YZnInTe3 [Pnma] | DFT-HSE06 | ε∞: 9.66 | refraction index: 3.11 | refractive index anisotropy (Δn): 0.100 | sub-gap reflectivity R: 0.263 | electronic polarizability αe: 32.8 Å³ per formula unit
BeZnGe2N4 [I-42m] | DD-r2SCANH | calculated band-gap energy: 4.09 eV
a-Ge0.29Si0.21Te0.42Se0.08 | r2SCAN+rVV10 (remark: a learned potential made the glass) | harmonic vibrational heat capacity per unit mass at 100 K: 0.192 J/(g K) | harmonic vibrational heat capacity per unit mass at 150 K: 0.228 J/(g K) | harmonic vibrational heat capacity per unit mass at 200 K: 0.248 J/(g K) | harmonic vibrational heat capacity per unit mass at 250 K: 0.260 J/(g K) | harmonic vibrational heat capacity per unit mass at room temperature: 0.267 J/(g K) | harmonic vibrational heat capacity per unit mass at 400 K: 0.275 J/(g K)
CsAcTe2 [R-3m], (11-20) face, 4.8 Å film | DFT-PBEsol | CBM depth below vacuum: 2.41 eV
γ-sulfur [P2/c] | the Bethe-Salpeter equation for an X-ray absorption spectrum (on r2SCAN's bands) (remark: at one of S's 8 sites) | BSE-calculated cross-section σ at the first peak of the sulfur K-edge NEXAFS spectrum: 0.58 Mb
PdCuAl2 [P4/mmm] | DFT-r2SCAN | formation energy: -0.57 eV per atom
Sc2HfN3 [P-3m1] | DFT-r2SCAN | worst-axis resistivity scaling figure of merit ρ0 × λ: 20.7 ×10⁻¹⁶ Ω m²
BaAg9In2 [R-3m] | DFT-r2SCAN | worst-axis resistivity scaling figure of merit ρ0 × λ: 22.6 ×10⁻¹⁶ Ω m²
CoHF3 [P21/c] | r2SCAN+U+rVV10 | valence band effective density of states Nv at room temperature: 1.9e+21 cm^-3 | ΔE to next VB (same spin): 0.00 eV
MgAlB4 [Pbam] | DFT-r2SCAN | plasma frequency: 5.14 eV | root mean square (RMS) electron velocity on the Fermi surface: 10.7 ×10⁵ m/s | product of resistivity and mean free path: 20.4 ×10⁻¹⁶ Ω m² | ωp,min: 3.16 eV | plasma frequency along the direction where it is highest: 7.57 eV | resistivity–mean free path product along the best axis: 9.65 ×10⁻¹⁶ Ω m²
Sc2Ni3Al9 [C2/c] | DFT-r2SCAN | site-projected magnetic moment of Sc: 0.13 Bohr magnetons
Zr5Ga3O [P63/mcm] | DFT-r2SCAN | total e–ph coupling constant: 0.83 | share of the total EPC constant due to the three lowest-frequency phonon branches: 31 % | superconducting Tc: 5.8 K | superconducting Tc from anisotropic theory: 6.3 K | McMillan Tc: 6.2 K | superconducting transition temperature from the Allen–Dynes formula: 6.5 K
Au2BrI [P42cm] | rVV10 | formation energy: -0.28 eV per atom
Sr2ScGaS5 [Cmc21] | DFT-r2SCAN | refractive index for light polarized along the a axis: 2.386 | refractive index for light polarized along the b axis: 2.284 | refractive index for light polarized along the c axis: 2.277
KPSe2S [Immm] | DFT-HSE06 | calculated band-gap energy: 1.90 eV
SiC, Ga migration by the interstitial mechanism, 3C, charge +3 | DFT-r2SCAN (remark: this method missed its lab check) | barrier to long-range migration in 3D: 2.74 eV